DFT results

With r2SCAN, we obtain for LaRuAsO in P4/nmm an elastic constant (C11) of 201 GPa, an elastic constant (C12) of 87.0 GPa, an elastic constant (C13) of 71.6 GPa, an elastic constant (C33) of 118 GPa, an elastic constant (C44) of 40.9 GPa and an elastic constant (C66) of 88.4 GPa.

Calculations on the A15 V3Au (110) surface (top layer half a plane of Au, then V) with r2SCAN yield a surface energy of 2.43 J/m2.

With HISS, we obtain for Ir3Al3Si in R-3m a bulk modulus of 230 GPa.

With r2SCAN+U, we obtain for AgNiGaF6 in P-31c (at 300 K) a frequency below which heat is carried in 100 nm grains (50%) of 55 cm-1 and a frequency below which heat is carried in 100 nm grains (90%) of 229 cm-1.

With HSE06, we obtain for K2SeO4 in P21/c a calculated least direct gap of 3.78 eV.

With r2SCAN+rVV10, we obtain for Rb2CeAcSe4 in P2/m a net moment of 0.00 μB/atom.

Calculations on La2BC in C2/m with r2SCAN+rVV10 yield a mean Bader basin volume (La) of 32.4 Å³, a mean Bader basin volume (B) of 12.8 Å³ and a mean Bader basin volume (C) of 17.4 Å³.

With r2SCAN+rVV10, we obtain for C8H12MnN2O4S in Pmc21 a mean electron mass of 3.90 m_e.

Calculations on SrP in P-62m with PBEsol yield a lowest optical phonon at the zone centre (negative if imaginary) of 104.8 cm⁻¹, a mean lattice thermal conductivity at 300 K of 4.755 W/(m K), a lattice thermal conductivity across the c axis at 300 K of 4.708 W/(m K), a lattice thermal conductivity along the c axis at 300 K of 4.848 W/(m K) and a mean lattice thermal conductivity at 300 K with a single isotope of each element of 4.770 W/(m K).

With SevenNet-l3i5 (machine-learned potential), we obtain for InGa2Ge in Pmmm a lowest optical phonon at the zone centre (negative if imaginary) of -25.74 cm⁻¹.

With r2SCAN shifted to the HSE06 gap, we obtain for Ba2Si5N8 in Pmn21 a refractive index at long wavelengths of 2.09, an electronic permittivity of 4.37, a refractive index at 589 nm of 2.14, a birefringence at long wavelengths of 0.015, a birefringence at 589 nm of 0.017 and a Abbe number of 35.

Calculations on α-Al2O3 with r2SCAN yield a highest phonon frequency of 906 cm-1, a highest longitudinal phonon frequency at gamma of 906 cm-1, a mean phonon frequency of 502 cm-1, a Debye temperature of the mean phonon frequency of 962 K, a widest phonon gap of 0 cm-1 and a zero point energy of 93.3 meV/atom. When Al2O3 (R-3c) is measured, the Debye temperature is 1030 K (corundum, from elastic constants, from room-temperature mean sound velocity).